First-principles data

DFT-r2SCAN gives Sr$_{2}$Th$_{4}$H$_{13}$ (Pmm2, No. 25) a shear modulus of 35 GPa and a Young's modulus of 91 GPa.
DFT-r2SCAN gives MgTiRuRh (F$\bar{4}$3m, No. 216) a shear modulus of 80.3 GPa, a Young's modulus of 210 GPa, a Poisson ratio of 0.31, a density of 7.92 g/cm³, a hydrostatic bulk modulus of 180 GPa and a universal anisotropy index of 0.05.
DFT-r2SCAN predicts that BaGeTeO$_{6}$ (P312, No. 149) has a shear modulus of 50 GPa and a Young's modulus of 129 GPa.
DFT-r2SCAN gives MgZn3S4 (P-43m) a shear modulus of 30.5 GPa, a Young's modulus of 80.3 GPa, a Poisson ratio of 0.32, a density of 3.56 g/cm³, a hydrostatic bulk modulus of 73.1 GPa and a universal anisotropy index of 0.92.
DFT-r2SCAN gives LaPd$_{2}$Al$_{5}$ (Immm, No. 71) a shear modulus of 54.5 GPa, a Young's modulus of 139 GPa, a Poisson ratio of 0.27, a density of 5.44 g/cm³, a hydrostatic bulk modulus of 101 GPa and a universal anisotropy index of 0.15.
r2SCAN+rVV10 predicts that RaTaS$_{3}$ (P6$_{3}$/mmc, No. 194) has a shear modulus of 23 GPa and a Young's modulus of 61 GPa.
DFT-r2SCAN gives MgPd3Au2 (Cmmm) a shear modulus of 45.9 GPa, a Young's modulus of 125 GPa, a Poisson ratio of 0.36, a density of 12.8 g/cm³, a hydrostatic bulk modulus of 148 GPa and a universal anisotropy index of 2.0.
DFT-r2SCAN predicts that LaPdCrO$_{6}$ (P$\bar{3}$1c, No. 163) has a shear modulus of 47.8 GPa, a Young's modulus of 130 GPa, a Poisson ratio of 0.36, a density of 5.67 g/cm³, a hydrostatic bulk modulus of 145 GPa and a universal anisotropy index of 1.2.
DFT-r2SCAN predicts that Sc$_{4}$Ir$_{5}$Al (P4/mmm, No. 123) has a shear modulus of 85.1 GPa, a Young's modulus of 222 GPa, a Poisson ratio of 0.31, a density of 12.2 g/cm³, a hydrostatic bulk modulus of 192 GPa and a universal anisotropy index of 0.17.
r2SCAN+rVV10 gives MgGa$_{2}$Te$_{3}$Se (P1, No. 1) a shear modulus of 18.0 GPa, a Young's modulus of 45.9 GPa, a Poisson ratio of 0.27, a density of 4.91 g/cm³, a hydrostatic bulk modulus of 33.3 GPa and a universal anisotropy index of 1.3.
DFT-r2SCAN gives NiPd$_{5}$ (C2/m, No. 12) a shear modulus of 60 GPa and a Young's modulus of 162 GPa.
DFT-r2SCAN gives ThP (thorium monophosphide) (Fm$\bar{3}$m, No. 225) a shear modulus of 58 GPa and a Young's modulus of 150 GPa.
DFT-r2SCAN predicts that perovskite YGaO3 (Pnma) has a shear modulus of 94.3 GPa, a Young's modulus of 244 GPa, a Poisson ratio of 0.30, a density of 6.25 g/cm³, a hydrostatic bulk modulus of 200 GPa and a universal anisotropy index of 0.18.
DFT-r2SCAN gives CaMn$_{2}$Bi$_{2}$ (P$\bar{3}$m1, No. 164) a shear modulus of 23 GPa and a Young's modulus of 59 GPa.
DFT-r2SCAN predicts that Er5Rh2O12 (C2/m) has a shear modulus of 76 GPa and a Young's modulus of 199 GPa.
DFT-r2SCAN predicts that Sc5Ti2Al13 (P4/mmm) has a shear modulus of 65 GPa and a Young's modulus of 158 GPa.